Simulation summary

PbOsTi (Cmcm), at the lattice parameters of TiFePb by PBEsol+DMFT -> electronic heat capacity coefficient 4.767 mJ/(mol K²)
NiCuZr4 (I422) by PBEsol+DMFT -> electronic heat capacity coefficient 12.882 mJ/(mol K²)
CuNiLaNaAs2 (P-6m2), under biaxial strain of +0.8% in the (0001) plane by PBEsol+DMFT -> electronic heat capacity coefficient 6.522 mJ/(mol K²)
Fe7ZrHf (Cm), superlattice with a 1 + 1 repeat by PBEsol+DMFT -> electronic heat capacity coefficient 133.02 mJ/(mol K²)
AlNi2Mg (P63/mmc) by PBEsol+DMFT -> electronic heat capacity coefficient 5.996 mJ/(mol K²)
SnCoMg2 (P63/mmc) by PBEsol+DMFT -> electronic heat capacity coefficient 7.344 mJ/(mol K²)
CuAg4Co3 (P2/m), under biaxial strain of +1% in the (001) plane by PBEsol+DMFT -> electronic heat capacity coefficient 184.56 mJ/(mol K²)
AuRhNb (I4mm) by PBEsol+DMFT -> electronic heat capacity coefficient 4.944 mJ/(mol K²)
WTi (P4/nmm) by PBEsol+DMFT -> electronic heat capacity coefficient 8.202 mJ/(mol K²)
WNbTi2N2 (P4mm) by PBEsol+DMFT -> electronic heat capacity coefficient 16.122 mJ/(mol K²)
Co2RuGeSi2 (Amm2), under uniaxial strain of +1% in the [001] direction by PBEsol+DMFT -> electronic heat capacity coefficient 18.606 mJ/(mol K²)
VTi3C2P2 (P-6m2), P-6m2-type order, 20% pairs of dissimilar atoms by PBEsol+DMFT -> electronic heat capacity coefficient 9.656 mJ/(mol K²)
Co8Ir (I4/mmm), P = 12 GPa by PBEsol+DMFT -> electronic heat capacity coefficient 72.486 mJ/(mol K²)
AuPdV2S4 (P-3m1) by PBEsol+DMFT -> electronic heat capacity coefficient 11.896 mJ/(mol K²)
ZnRuZrHf (I4/mmm) by PBEsol+DMFT -> electronic heat capacity coefficient 2.676 mJ/(mol K²)
PdGeSe4 (P2/m) by PBEsol+DMFT -> electronic heat capacity coefficient 2.244 mJ/(mol K²)
TiTa2Ba3O9 (P-3m1) by PBEsol+DMFT -> electronic heat capacity coefficient 15.06 mJ/(mol K²)
AlNiP (P4/nmm) by PBEsol+DMFT -> electronic heat capacity coefficient 0.810 mJ/(mol K²)
L10 PtCo (P4/mmm) by PBEsol+DMFT -> electronic heat capacity coefficient 44.82 mJ/(mol K²)
Ga2PtRhTi2 (P-6m2) by PBEsol+DMFT -> electronic heat capacity coefficient 10.896 mJ/(mol K²)
Ga2PtFe (P4/mmm), at the lattice parameters of FeNiGa2 by PBEsol+DMFT -> electronic heat capacity coefficient 5.052 mJ/(mol K²)
CaFeRhP2 (F222), I-4m2 order by PBEsol+DMFT -> electronic heat capacity coefficient 10.465 mJ/(mol K²)
Ru4WTi5 (P4/mmm), P = 2 GPa by PBEsol+DMFT -> electronic heat capacity coefficient 12.89 mJ/(mol K²)
Ti6O (P-31m), under uniaxial strain of +2% in the [11-20] direction by PBEsol+DMFT -> electronic heat capacity coefficient 14.728 mJ/(mol K²)
TiSe2 (Pnma) by PBEsol+DMFT -> electronic heat capacity coefficient 0.906 mJ/(mol K²)
Fe3Al2B2 (Cmmm), (110) surface, 5.7 Å film by PBEsol+DMFT -> electronic heat capacity coefficient 66.080 mJ/(mol K²)
Cr2TaWN4 (P3) by PBEsol+DMFT -> electronic heat capacity coefficient 31.192 mJ/(mol K²)
Mo2ZrHfGe2 (I4mm) by PBEsol+DMFT -> electronic heat capacity coefficient 9.024 mJ/(mol K²)
VTi2Si2Ge (Cmmm) by PBEsol+DMFT -> electronic heat capacity coefficient 9.984 mJ/(mol K²)
WMo3Ta4 (P4/mmm) by PBEsol+DMFT -> electronic heat capacity coefficient 12.472 mJ/(mol K²)
HfInPd2 (P4/mmm), at the lattice parameters of Pd2InAl by PBEsol+DMFT -> electronic heat capacity coefficient 6.096 mJ/(mol K²)
V5MoN6 (P-62m) by PBEsol+DMFT -> electronic heat capacity coefficient 6.41 mJ/(mol K²)